{"compound": "RuNbLiSi", "space_group": "F-43m", "method": "PBEsol", "shear modulus (VRH average) [GPa]": 95.59, "aggregate Young's modulus Y (VRH) [GPa]": 246.2, "elastic constant C11 [GPa]": 272.7, "elastic constant C12 [GPa]": 153.8, "elastic constant C44 [GPa]": 131.4}
{"compound": "Ho2Si4CN6", "space_group": "P21/c", "system": "O on N's site, site 4e at 0.26 0.53 0.78, in the growth that favours it most", "method": "r²SCAN with HSE06 band edges", "formation energy E_f of the defect with charge +1 for a Fermi level at the top of the valence band [eV]": -2.09, "formation energy E_f of the defect with charge -1 for a Fermi level at the top of the valence band [eV]": 4.93}